First-principles data

Na3Au in P63/mcm by r2SCAN => net moment per formula unit 0.00 μB
LaRh2B2 in Fddd by r2SCAN => magnetic moment 0.00 μB per formula unit
YAuCl6 in C2 by r2SCAN => net moment 0.00 μB/formula unit
TlBiS2 in R-3m by HSE06+D3 => total magnetic moment 0.00 μB per formula unit